{"compound": "BiRbCs₂", "space_group": "P6₃/mmc, #194", "method": "r²SCAN+rVV10", "Bader volume averaged over Cs sites [Å^3]": 46.9, "Bader volume averaged over Rb sites [Å^3]": 35.7, "Bader volume averaged over Bi sites [Å^3]": 79.0}
{"compound": "Rb2PuZrTe4", "space_group": "P2/m", "method": "r²SCAN+rVV10", "Bader volume averaged over Rb sites [Å^3]": 29.4, "Bader volume averaged over Pu sites [Å^3]": 23.4, "Bader volume averaged over Zr sites [Å^3]": 16.8, "Bader volume averaged over Te sites [Å^3]": 46.4}
{"compound": "Ga2S3", "space_group": "Cm", "method": "r²SCAN+rVV10", "Bader volume averaged over Ga sites [Å^3]": 12.4, "Bader volume averaged over S sites [Å^3]": 28.9}
{"compound": "Hf₂₇P₁₆", "space_group": "Immm, #71", "method": "r²SCAN", "Bader volume averaged over Hf sites [Å^3]": 15.7, "Bader volume averaged over P sites [Å^3]": 20.8}
{"compound": "PdNi₂Ta", "space_group": "I4/mmm, #139", "method": "r²SCAN", "Bader volume averaged over Ta sites [Å^3]": 12.8, "Bader volume averaged over Ni sites [Å^3]": 12.0, "Bader volume averaged over Pd sites [Å^3]": 15.6}
{"compound": "Hf₃CaN₄", "space_group": "P6₃/mmc, #194", "method": "r²SCAN", "Bader volume averaged over Ca sites [Å^3]": 11.8, "Bader volume averaged over Hf sites [Å^3]": 11.0, "Bader volume averaged over N sites [Å^3]": 13.3}
{"compound": "Eu₂Cs₃Cl₉", "space_group": "P3̄m1, #164", "method": "r²SCAN+rVV10", "Bader volume averaged over Cs sites [Å^3]": 38.8, "Bader volume averaged over Eu sites [Å^3]": 16.6, "Bader volume averaged over Cl sites [Å^3]": 33.8}
{"compound": "Ba3HfRu2O9", "space_group": "P63/mmc", "method": "r²SCAN", "Bader volume averaged over Ba sites [Å^3]": 21.8, "Bader volume averaged over Hf sites [Å^3]": 9.7, "Bader volume averaged over Ru sites [Å^3]": 10.3, "Bader volume averaged over O sites [Å^3]": 12.4}